First-principles data

At the r2SCAN+rVV10 level, ScSb3Te6 (space group P21/m) shows a magnetic moment of 0.00 μB per formula unit.
At the HSE06+D3 level, monoclinic TlInO2(OH)2 (space group P21/c) shows a magnetic moment of 0.00 μB per formula unit.
At the DFT (PBEsol) level, orthorhombic Mn2GaB (space group Pmn21) (remark: another spin order may be lower) shows a magnetic moment of 3.89 μB per formula unit.
At the DFT (r2SCAN) level, Rh3Bi2S2 (space group R-3m) shows a magnetic moment of 0.00 μB per formula unit.
According to DFT (r2SCAN), orthorhombic Mg5Al2 (space group Ibam) has a magnetic moment of 0.00 μB per formula unit.
According to DFT (r2SCAN), tetragonal MnRuCo2Pt2Ni2 (space group P4/mmm) (remark: another spin order may be lower) has a magnetic moment of 10.70 μB per formula unit.
At the hybrid DFT (HSE06) level, cubic IrCoGe2 (space group Fm-3m) (remark: another spin order may be lower) shows a magnetic moment of 1.87 μB per formula unit.
According to DFT (r2SCAN), orthorhombic Ta2MnVPt4 (space group Cmmm) (remark: another spin order may be lower) has a magnetic moment of 3.94 μB per formula unit.
According to r2SCAN+rVV10, monoclinic NaBeTiTe3 (space group P21/m) has a magnetic moment of 1.00 μB per formula unit.
At the DFT (PBE) level, PdCl2 (space group Pmma) shows a magnetic moment of 0.00 μB per formula unit.
According to DFT (r2SCAN), hexagonal Sc2IrAl3 (space group P63/mmc) has a magnetic moment of 0.27 μB per formula unit.
According to DFT (r2SCAN), La3LuO6 (space group P-6m2) has a magnetic moment of 0.00 μB per formula unit.
At the DFT (PBE) level, HgSe (space group P63/mmc) shows a magnetic moment of 0.00 μB per formula unit.
At the r2SCAN+SOC level, Ca2MgCo2 (space group Immm) (remark: another spin order may be lower) shows a magnetic moment of 1.68 μB per formula unit.
According to DFT (r2SCAN), Pb2HfTiO6 (space group I4mm) has a magnetic moment of 0.00 μB per formula unit.
At the DFT (PBEsol) level, orthorhombic Cr3C2 shows a magnetic moment of 0.00 μB per formula unit.
According to DFT (r2SCAN), orthorhombic Cd2ZnO3 (space group Imm2) has a magnetic moment of 0.00 μB per formula unit.
According to SOGGA, cubic ZrNi4Sb (space group F-43m) has a magnetic moment of 0.95 μB per formula unit.
According to LDA+U, CsNaCrCl6 (space group P312) (remark: another spin order may be lower) has a magnetic moment of 1.77 μB per formula unit.
At the HSE06+D3(BJ) level, V4Se3S5 (space group Cm) (remark: another spin order may be lower) shows a magnetic moment of 4.05 μB per formula unit.
According to hybrid DFT (HSE06), Rb2TiSi3O9 (space group P63/m) has a magnetic moment of 0.00 μB per formula unit.
At the r2SCAN+rVV10 level, trigonal Ga4Al2O9 (space group P-3c1) shows a magnetic moment of 0.00 μB per formula unit.
According to r2SCAN+rVV10, tetragonal Li2BaTa2O7 (space group I4/mmm) has a magnetic moment of 0.00 μB per formula unit.
At the DFT (r2SCAN) level, cubic TiMnPtIn (space group F-43m) (remark: doubtful; another spin order may be lower) shows a magnetic moment of 2.92 μB per formula unit.
According to DFT (r2SCAN), rhombohedral Y6IrO12 (space group R-3) has a magnetic moment of 0.00 μB per formula unit.
According to DFT (r2SCAN), orthorhombic Ni2H (space group Pnnm) has a magnetic moment of 0.71 μB per formula unit.
At the SCAN level, cubic Cu6SiO8 (space group F-43m) (remark: another spin order may be lower) shows a magnetic moment of 6.0 μB per formula unit.
According to DFT (r2SCAN), cubic ScMo3C3 (space group Pm-3m) has a magnetic moment of 0.00 μB per formula unit.
At the r2SCAN+rVV10 level, orthorhombic BaGeC (space group Immm) shows a magnetic moment of 0.00 μB per formula unit.
At the r2SCAN+SOC level, trigonal EuMn2Bi2 (space group P-3m1) (remark: not the ground state) shows a magnetic moment of 16.28 μB per formula unit.
At the r2SCAN+U level, SrFeTeO6 (space group P-31c) shows a magnetic moment of 4.00 μB per formula unit.
At the r2SCAN+U level, trigonal FrCe(SO4)2 (space group P-3) shows a magnetic moment of 1.00 μB per formula unit.